Task: estimate the DFT (r2SCAN) result for Cu2 Pd2 Pt3 (C2/m).
Answer: Im ε_inter at ħω = 3 eV 10 and Im ε_inter at ħω = 5 eV 4.9

Task: estimate the PET-OMAD-S (machine-learned potential) result for Hg3 S1 Te2 (P6_3mc) (remark: without LO-TO splitting).
Answer: highest optical phonon frequency at Γ 248 1/cm

Task: estimate the r2SCAN+rVV10 and r2SCAN result for ordered W0.25Mo0.75Se2 (P-6m2).
Answer: electron Fröhlich coupling constant 0.024, polaron binding energy E_pol (electron) 0.85 meV, polaron effective mass m*p (electron) 0.61 m0 and ⟨ħω_LO⟩ 36 meV

Task: estimate the DFT (r2SCAN) result for Al1 Cu2 S1 Se2 (Cc).
Answer: plasma frequency 2.37 eV, Fermi velocity vF (rms) 2.70 ×10⁵ m/s, interconnect figure of merit ρλ 26.0 ×10⁻¹⁶ Ω m², ωp,min 2.06 eV, ħω_p (max) 2.71 eV and electrical resistivity times electron mean free path (ρ·λ) for transport along the best axis 19.2 ×10⁻¹⁶ Ω m²

Q: What does r2SCAN+rVV10 with HSE06 band edges give for a film of Ag2O(110) (Pn-3m) on SrP(10-10) (P-62m)?
A: The band offset VBM(Ag2O) − VBM(SrP) is -0.83 eV and the band offset CBM(Ag2O) − CBM(SrP) is -0.94 eV.

Q: What does DFT (r2SCAN) give for Ni2 Sn1 Ti2 (P4/mbm)?
A: The stiffness matrix element C11 is 258 GPa, the stiffness matrix element C12 is 110 GPa, the stiffness matrix element C13 is 118 GPa, the stiffness matrix element C33 is 214 GPa, the stiffness matrix element C44 is 81.4 GPa and the stiffness matrix element C66 is 74.8 GPa.

Q: What does HSE06+SOC give for Ba3 Bi2 O6 (I4/mmm)?
A: The undoped thermopower S at 600 K with relaxation time inversely proportional to the DOS is 833 μV/K and the undoped thermopower S at 900 K with relaxation time inversely proportional to the DOS is 568 μV/K.

Task: estimate the DFT (r2SCAN) result for Ca1 In1 Ni1 (Pnma).
Answer: mean Bader basin volume V_Bader of Ca 14.3 Å³, mean Bader basin volume V_Bader of Ni 22.2 Å³ and mean Bader basin volume V_Bader of In 26.1 Å³

Task: estimate the r2SCAN+U+rVV10 result for MgMn3Cl8 (R-3m).
Answer: B/G 1.84, speed of sound (longitudinal) 3.80 km s⁻¹, shear wave velocity 2.13 km s⁻¹, average speed of sound 2.37 km s⁻¹, Debye temperature TD 250 K and theoretical minimum κL 0.56 W m⁻¹ K⁻¹

Q: What does DFT-PBEsol give for Ge1 Ti1 W1 (P-62m)?
A: The compression modulus is 199 GPa.

Q: What does r2SCAN with HSE06 band edges give for La on Ba's site in BaGe4O9 (P321) (remark: further charges may be stable; The perfect crystal gains by a distortion that a defect or a carrier set off in another calculation, so it is probably unstable at 0 K, and these numbers are for the undistorted form)?
A: The unpaired-electron count n_unp at a net charge of +1 is 0.00 and the unpaired-electron count n_unp at a net charge of 0 is 1.

Task: estimate the r2SCAN+rVV10 with HSE06 band edges result for H vacancy in C10H12La2O16 (P21/c) (site 4e at 0.3 0.72 0.01, in equilibrium with the phases into which the crystal would decompose).
Answer: formation energy E_f of the defect with charge +1 for a Fermi level at the top of the valence band -0.35 eV, formation energy E_f of the defect with charge 0 for a Fermi level at the top of the valence band 1.14 eV and formation energy E_f of the defect with charge -1 for a Fermi level at the top of the valence band 4.83 eV

Q: What does optB88-vdW give for Hf2 Rh3 Ti1 (101) (P4/mmm) (8.8-Å-thick slab)?
A: The DOS within ~0.2 eV of EF is 0.928 states/eV per atom.

Task: estimate the DFT (r2SCAN) result for Ag6 Ga2 Mg1 (C2/m).
Answer: average net Bader charge per Mg atom 1.58 e, average net Bader charge per Ag atom -0.27 e and average net Bader charge per Ga atom 0.01 e

Task: estimate the DFT (r2SCAN) result for Hf2 Mg1 Mo1 (P4/mmm).
Answer: plasma frequency 3.75 eV, Fermi velocity vF (rms) 3.91 ×10⁵ m/s, interconnect figure of merit ρλ 14.3 ×10⁻¹⁶ Ω m², ωp,min 3.27 eV, ħω_p (max) 3.96 eV and electrical resistivity times electron mean free path (ρ·λ) for transport along the best axis 12.5 ×10⁻¹⁶ Ω m²

Q: What does DFT (r2SCAN) give for ilmenite cadmium metatitanate (R-3) (pressure: 8 GPa)?
A: The length of lattice vector a is 5.207 Å, the c is 14.57 Å, the crystal density is 6.063 g/cm3, the average nearest-neighbor distance ⟨dNN⟩ is 1.939 Å, the min. Cd–1NN distance is 2.191 Å and the longest Cd–neighbour distance in the first coordination sphere is 2.379 Å.
In experiments on CdTiO3 (E2_2 (ilmenite type), R-3) at ambient pressure, a = 5.26, c = 14.94 Å. In experiments on CdTiO3 (ilmenite, R-3) at ambient pressure, the density is 5.8 g/cm³.